First-principles data

According to r2SCAN, Al$_{2}$PtPdCa [P4/nmm, no. 129] has an interband ε2 (0.5 eV) of 105, an interband ε2 (0.75 eV) of 74, an interband ε2 (1 eV) of 37, an interband ε2 (1.25 eV) of 28, an interband ε2 (1.5 eV) of 18 and an interband ε2 (2 eV) of 11.
At the r²SCAN+rVV10 level, Ti$_{8}$BaS$_{16}$ [P$\bar{3}$m1, no. 164] shows an interband ε2 (3 eV) of 3.6 and an interband ε2 (5 eV) of 8.4.
According to r2SCAN, ZnCu$_{4}$Pd$_{7}$ [P$\bar{3}$m1, no. 164] has an interband ε2 (3 eV) of 10 and an interband ε2 (5 eV) of 6.3.
According to r2SCAN, Ga$_{4}$MgY [P$\bar{6}$m2, no. 187] has an interband ε2 (3 eV) of 17 and an interband ε2 (5 eV) of 6.8.
At the r2SCAN level, Ni$_{2}$GeTe [Pmmn, no. 59] shows an interband ε2 (0.5 eV) of 110, an interband ε2 (0.75 eV) of 67, an interband ε2 (1 eV) of 42, an interband ε2 (1.25 eV) of 32, an interband ε2 (1.5 eV) of 23 and an interband ε2 (2 eV) of 14.
According to r2SCAN, PdRh$_{4}$Sc$_{5}$ [P4/mmm, no. 123] has an interband ε2 (3 eV) of 6.4 and an interband ε2 (5 eV) of 13.
At the r2SCAN level, Y$_{8}$P$_{3}$NSe$_{3}$ [R$\bar{3}$m, no. 166] shows an interband ε2 (0.5 eV) of 35, an interband ε2 (0.75 eV) of 11, an interband ε2 (1 eV) of 9.0, an interband ε2 (1.25 eV) of 10, an interband ε2 (1.5 eV) of 7.3 and an interband ε2 (2 eV) of 4.9.
At the r2SCAN level, GaCu$_{4}$Pt [P$\bar{3}$m1, no. 164] shows an interband ε2 (3 eV) of 8.2 and an interband ε2 (5 eV) of 6.7.
According to r2SCAN, AlAuTm [Pnma, no. 62] has an interband ε2 (3 eV) of 9.3 and an interband ε2 (5 eV) of 8.6.
At the r2SCAN level, RhZrMg [Pnma, no. 62] shows an interband ε2 (0.5 eV) of 86, an interband ε2 (0.75 eV) of 60, an interband ε2 (1 eV) of 41, an interband ε2 (1.25 eV) of 33, an interband ε2 (1.5 eV) of 25 and an interband ε2 (2 eV) of 20.
At the r2SCAN level, InIr$_{6}$Sc$_{5}$ [Immm, no. 71] shows an interband ε2 (3 eV) of 7.5 and an interband ε2 (5 eV) of 17.
At the r²SCAN+rVV10 level, AgCs$_{3}$Po [P6$_{3}$/m, no. 176] shows an interband ε2 (3 eV) of 3.3 and an interband ε2 (5 eV) of 2.8.
According to r2SCAN, Zn$_{5}$Cu$_{2}$La [Immm, no. 71] has an interband ε2 (0.5 eV) of 92, an interband ε2 (0.75 eV) of 62, an interband ε2 (1 eV) of 50, an interband ε2 (1.25 eV) of 33, an interband ε2 (1.5 eV) of 26 and an interband ε2 (2 eV) of 15.
At the r2SCAN level, ZnRh$_{4}$Ge$_{2}$ [P4/mmm, no. 123] shows an interband ε2 (0.5 eV) of 17, an interband ε2 (0.75 eV) of 14, an interband ε2 (1 eV) of 15, an interband ε2 (1.25 eV) of 16, an interband ε2 (1.5 eV) of 17 and an interband ε2 (2 eV) of 15.
According to r2SCAN, Ta2ReBe2 [P4/mbm] has an interband ε2 (0.5 eV) of 35, an interband ε2 (0.75 eV) of 33, an interband ε2 (1 eV) of 25, an interband ε2 (1.25 eV) of 25, an interband ε2 (1.5 eV) of 28 and an interband ε2 (2 eV) of 25.
At the r²SCAN+rVV10 level, La$_{8}$AsP$_{3}$Se$_{4}$ [R$\bar{3}$m, no. 166] shows an interband ε2 (0.5 eV) of 7.7, an interband ε2 (0.75 eV) of 3.4, an interband ε2 (1 eV) of 1.4, an interband ε2 (1.25 eV) of 0.67, an interband ε2 (1.5 eV) of 0.43 and an interband ε2 (2 eV) of 0.83.